Computed values

We ran DFT-r2SCAN on K2NHS2O7 [P21/c, monoclinic] and found that its quadrupole coupling size (H) is 0.209 MHz and its highest NQR line (H) is 0.167 MHz.

When SrMn2C2 [I4/mmm, tetragonal] is calculated with DFT-r2SCAN, the quadrupole coupling size (Mn) is 48.6 MHz, the highest NQR line (Mn) is 14.6 MHz, the field gradient Vzz (C) is 0.69 ×10²¹ V/m² and the field gradient's asymmetry (C) is 0.00.

When RbReCl6 [R-3, rhombohedral] is calculated with r²SCAN+rVV10, the quadrupole coupling size (Re) is 522 MHz, the highest NQR line (Re) is 157 MHz, the field gradient Vzz (Cl) is 13.9 ×10²¹ V/m², the field gradient's asymmetry (Cl) is 0.17, the quadrupole coupling size (Cl) is 27.5 MHz and the highest NQR line (Cl) is 13.8 MHz.

We ran DFT-r2SCAN on AuGeAs2 [I-42d, tetragonal] and found that its quadrupole coupling size (As) is 56.8 MHz and its highest NQR line (As) is 32.4 MHz.

When HoAsS [Pnma, orthorhombic] is calculated with DFT-r2SCAN, the quadrupole coupling size (S) is 4.37 MHz and the highest NQR line (S) is 2.19 MHz.

When Cu2S2O7 [C2/c] is calculated with DFT-r2SCAN, the quadrupole coupling size (S) is 11.4 MHz and the highest NQR line (S) is 5.88 MHz.

When Sr2ZnBi2 [Ibam, orthorhombic] is calculated with r²SCAN+rVV10, the quadrupole coupling size (Zn) is 3.19 MHz, the highest NQR line (Zn) is 0.953 MHz, the field gradient Vzz (Bi) is -34.4 ×10²¹ V/m², the field gradient's asymmetry (Bi) is 0.27, the quadrupole coupling size (Bi) is 351 MHz and the highest NQR line (Bi) is 58.1 MHz.

We ran DFT-r2SCAN on pyrite cobalt disulfide and found that its quadrupole coupling size (S) is 28.9 MHz and its highest NQR line (S) is 14.4 MHz.

We ran r²SCAN+U on CaMnO3 (calcium manganite) [P6322, hexagonal] and found that its quadrupole coupling size (Mn) is 16.0 MHz, its highest NQR line (Mn) is 4.79 MHz, its field gradient Vzz (O) is -7.69 ×10²¹ V/m², its field gradient's asymmetry (O) is 0.00, its quadrupole coupling size (O) is 4.76 MHz and its highest NQR line (O) is 1.43 MHz.

When Ra2AcSbO6 [R-3, rhombohedral] is calculated with DFT-r2SCAN, the quadrupole coupling size (Sb) is 0.602 MHz, the highest NQR line (Sb) is 0.181 MHz, the field gradient Vzz (O) is 6.08 ×10²¹ V/m², the field gradient's asymmetry (O) is 0.09, the quadrupole coupling size (O) is 3.77 MHz and the highest NQR line (O) is 1.13 MHz.

When ScPd [Pnma] is calculated with DFT-r2SCAN, the quadrupole coupling size (Pd) is 127 MHz and the highest NQR line (Pd) is 36.8 MHz.

When SrLaScO4 [I4mm] is calculated with DFT-r2SCAN, the quadrupole coupling size (La) is 81.6 MHz, the highest NQR line (La) is 17.5 MHz, the field gradient Vzz (Sc) is 4.45 ×10²¹ V/m², the field gradient's asymmetry (Sc) is 0.00, the quadrupole coupling size (Sc) is 23.7 MHz and the highest NQR line (Sc) is 5.08 MHz.

When ZnAlF5 [Immm, orthorhombic] is calculated with DFT-r2SCAN, the quadrupole coupling size (Al) is 1.15 MHz and the highest NQR line (Al) is 0.322 MHz.

When tetragonal rubidium dihydrogen phosphate is calculated with DFT-r2SCAN, the quadrupole coupling size (O) is 5.71 MHz and the highest NQR line (O) is 1.63 MHz.

We ran r²SCAN+U on Na2BaNpCl8 [P2/m, monoclinic] and found that its quadrupole coupling size (Ba) is 85.4 MHz and its highest NQR line (Ba) is 46.3 MHz.

When CoAlPaO6 [P312] is calculated with r²SCAN+U, the quadrupole coupling size (Al) is 1.46 MHz, the highest NQR line (Al) is 0.438 MHz, the field gradient Vzz (O) is 8.45 ×10²¹ V/m², the field gradient's asymmetry (O) is 0.54, the quadrupole coupling size (O) is 5.23 MHz and the highest NQR line (O) is 1.49 MHz.